## Ir3Mn (Pm-3m)
r²SCAN results
directionally averaged linear thermal expansion coefficient αL at 100 K: 6.0 ppm/K
directionally averaged linear thermal expansion coefficient αL at 200 K: 7.9 ppm/K
directionally averaged linear thermal expansion coefficient αL at room temperature: 8.4 ppm/K
directionally averaged linear thermal expansion coefficient αL at 400 K: 8.6 ppm/K
directionally averaged linear thermal expansion coefficient αL at 500 K: 8.7 ppm/K
directionally averaged linear thermal expansion coefficient αL at 700 K: 8.8 ppm/K

## AlPSeZn (R3m)
r²SCAN results
directionally averaged linear thermal expansion coefficient αL at 100 K: 1.8 ppm/K
directionally averaged linear thermal expansion coefficient αL at 200 K: 4.6 ppm/K
directionally averaged linear thermal expansion coefficient αL at room temperature: 5.7 ppm/K
directionally averaged linear thermal expansion coefficient αL at 400 K: 6.2 ppm/K
directionally averaged linear thermal expansion coefficient αL at 500 K: 6.5 ppm/K
directionally averaged linear thermal expansion coefficient αL at 700 K: 6.7 ppm/K